With PET-OMat-S (machine-learned potential), we obtain for trigonal ordered ZrW0.5Mo1.5N3 (P312) (remark: without LO-TO splitting) a highest zone-center phonon frequency of 554 cm⁻¹.